| formula | symmetry | method | result |
|---|---|---|---|
| cubic Pr$_{3}$Au$_{3}$Sb$_{4}$ | No. 220 | r2SCAN+rVV10 | minimum gold–antimony bond distance d$_{min}$ 2.83 Å; minimum praseodymium–gold bond distance d$_{min}$ 3.09 Å |
| tetragonal LiAgO | No. 139 | DFT-r2SCAN | minimum lithium–oxygen bond distance d$_{min}$ 1.92 Å; minimum silver–oxygen bond distance d$_{min}$ 2.09 Å |
| triclinic CuVP$_{2}$S$_{6}$ | No. 1 | r2SCAN+rVV10 | minimum phosphorus–sulfur bond distance d$_{min}$ 2.01 Å; minimum copper–sulfur bond distance d$_{min}$ 2.20 Å; minimum vanadium–sulfur bond distance d$_{min}$ 2.34 Å |
| tetragonal Ti$_{2}$NbP$_{2}$ | No. 127 | DFT-r2SCAN | minimum niobium–phosphorus bond distance d$_{min}$ 2.54 Å; minimum titanium–phosphorus bond distance d$_{min}$ 2.54 Å |
| tetragonal CaY$_{2}$Mg$_{3}$ | No. 123 | DFT-r2SCAN | minimum yttrium–magnesium bond distance d$_{min}$ 3.29 Å; minimum calcium–magnesium bond distance d$_{min}$ 3.43 Å |
| MgNi9Ge2 | P4/mmm | DFT-r2SCAN | minimum nickel–germanium bond distance d$_{min}$ 2.47 Å; nearest-neighbour spacing d(Ni–Ni) 2.48 Å; minimum magnesium–nickel bond distance d$_{min}$ 2.52 Å |
| monoclinic BiNiF$_{5}$ | No. 15 | r2SCAN+U | minimum nickel–fluorine bond distance d$_{min}$ 1.96 Å; minimum bismuth–fluorine bond distance d$_{min}$ 2.21 Å |
| xanthiosite (Ni3(AsO4)2) | P21/c | r2SCAN+U | minimum arsenic–oxygen bond distance d$_{min}$ 1.68 Å; minimum nickel–oxygen bond distance d$_{min}$ 1.99 Å |
| orthorhombic LaGa$_{4}$Al | No. 63 | DFT-r2SCAN | nearest-neighbour spacing d(Ga–Ga) 2.54 Å; minimum gallium–aluminum bond distance d$_{min}$ 2.59 Å; minimum lanthanum–gallium bond distance d$_{min}$ 3.03 Å |
| tetragonal V$_{4}$WRu | No. 123 | DFT-r2SCAN | nearest-neighbour spacing d(V–V) 2.59 Å; minimum vanadium–ruthenium bond distance d$_{min}$ 2.60 Å; minimum vanadium–tungsten bond distance d$_{min}$ 2.63 Å |
| monoclinic Sc$_{4}$SiTe$_{2}$Se | No. 10 | DFT-r2SCAN | minimum scandium–silicon bond distance d$_{min}$ 2.64 Å; minimum scandium–selenium bond distance d$_{min}$ 2.75 Å; minimum scandium–tellurium bond distance d$_{min}$ 2.93 Å |
| Rb3MgGe2Br9 | P-3m1 | r2SCAN+rVV10 | minimum magnesium–bromine bond distance d$_{min}$ 2.65 Å; minimum germanium–bromine bond distance d$_{min}$ 2.71 Å; minimum rubidium–bromine bond distance d$_{min}$ 3.78 Å |